When the TiO(SO4)·H2O (010) surface (P212121, no. 19) (O-terminated, with Ti, O, O, O, OSH2, O, O, OSH2, O, O, O, Ti, O, O, Ti, O, O, O and OSH2 beneath) is calculated with r2SCAN meta-GGA, the surface LUMO depth below the bulk conduction band minimum is 0.16 eV and the directionally averaged tensile surface stress is 0.3 N/m.

When BaAg2Ge2 (I4/mmm, no. 139) (+0.8% uniaxial strain along [100]) is calculated with r2SCAN meta-GGA, the density of states within about 0.2 eV of the Fermi energy is 0.356 states/eV per atom, the energy relative to the unstrained structure is 0.335 meV atom⁻¹ and the longitudinal stress in uniaxial tension (+) or compression (−) is 0.673 GPa.

When SrIn5O8 (F-43m, no. 216) is calculated with HSE06 hybrid DFT (remark: doubtful: it includes the strain energy of another functional's geometry), the enthalpy of formation is -1.75 eV/atom.

We ran r2SCAN, against HSE06's band edges on an O vacancy (V(O)) in Y2Zr4O11 (Cm, no. 8) and found that its deepest defect transition level, from the nearer of the VBM and CBM is 1.67 eV.

When CaCu6O8 (Fm-3m, no. 225) is calculated with r2SCAN meta-GGA, the shear modulus is 45.4 GPa, the Young's modulus is 123 GPa, the ν is 0.35, the calculated density is 4.75 g/cc, the K is 141 GPa and the universal anisotropy factor AU is 0.06.

We ran r2SCAN meta-GGA on Ni5Pt4Cu4 (I4/m) and found that its enthalpy of formation is -0.09 eV/atom.

We ran DFT (PBEsol) on ordered Cs0.5K1.5AuSb (Pm, no. 6) and found that its cell volume per atom is 34.8 Å3/atom.

When Sr2CoTeO6 (P21/c) is calculated with r2SCAN+U, the Sr RMS displacement per axis at 0 K is 0.041 Å, the Co RMS displacement per axis at 0 K is 0.040 Å, the Te RMS displacement per axis at 0 K is 0.028 Å and the O RMS displacement per axis at 0 K is 0.060 Å.